Computed values

Within r2SCAN, the (001) surface plane of triclinic Ga4O9Sr3 (P-1, No. 2) (GaO termination above O) is found to have an outward displacement of the outermost O atoms relative to the slab centre of -0.03 Å and an outward displacement of the outermost Ga atoms relative to the slab centre of -0.31 Å.
Within r2SCAN, the (110) surface plane of tetragonal Al8Ni4Y (I4/mmm, No. 139) (a half-occupied layer of YNi2 termination above 2 Al) is found to have an outward displacement of the outermost Y atoms relative to the slab centre of 0.00 Å and an outward displacement of the outermost Ni atoms relative to the slab centre of -0.31 Å.
Within r2SCAN, the (100) surface plane of matlockite-type barium fluorochloride (a half-occupied layer of BaClF termination above BaClF) is found to have an outward displacement of the outermost Ba atoms relative to the slab centre of -0.26 Å, an outward displacement of the outermost Cl atoms relative to the slab centre of -0.01 Å and an outward displacement of the outermost F atoms relative to the slab centre of -0.07 Å.
The (001) surface plane of C54 titanium digermanide (Fddd, No. 70) (TiGe2 termination above TiGe2) was studied in r2SCAN, where its outward displacement of the outermost Ti atoms relative to the slab centre equals -0.05 Å and its outward displacement of the outermost Ge atoms relative to the slab centre equals 0.14 Å.
Within r2SCAN, the (211) surface plane of orthorhombic chromium nitride (Immm, No. 71) (N termination above Cr) is found to have an outward displacement of the outermost N atoms relative to the slab centre of -0.20 Å.
Within r2SCAN+rVV10, the (11-20) surface of MgSe (R3m) (ending in MgSe over MgSe) is found to have an outward displacement of the outermost Mg atoms relative to the slab centre of -0.40 Å and an outward displacement of the outermost Se atoms relative to the slab centre of 0.15 Å.
Within r2SCAN, the (10-10) surface plane of hexagonal BaNbS3 (P6_3/mmc, No. 194) (BaS termination above 2 S) is found to have an outward displacement of the outermost Ba atoms relative to the slab centre of -0.49 Å and an outward displacement of the outermost S atoms relative to the slab centre of 0.01 Å.
Within r2SCAN, the (103) surface of LaAu2Si2 (I4/mmm) (ending in Au over Si) is found to have an outward displacement of the outermost Au atoms relative to the slab centre of -0.30 Å.
The (001) surface plane of scheelite strontium tungstate (I4_1/a, No. 88) (2 O termination above SrW) was studied in r2SCAN, where its outward displacement of the outermost O atoms relative to the slab centre equals -0.08 Å.
The (100) surface plane of monoclinic C5H3ClCuNS (P2_1/c, No. 14) (Cl termination above H) was studied in r2SCAN+rVV10, where its outward displacement of the outermost Cl atoms relative to the slab centre equals 0.03 Å.
Within r2SCAN, the (10-14) surface plane of rhombohedral AgAl2Zn (R-3m, No. 166) (AgAl2Zn termination above AgAl2Zn) is found to have an outward displacement of the outermost Al atoms relative to the slab centre of 0.00 Å, an outward displacement of the outermost Zn atoms relative to the slab centre of -0.02 Å and an outward displacement of the outermost Ag atoms relative to the slab centre of 0.13 Å.
Within r2SCAN, the (10-10) surface plane of hexagonal CrPPd (P-62m, No. 189) (Cr termination above P) is found to have an outward displacement of the outermost Cr atoms relative to the slab centre of -0.15 Å.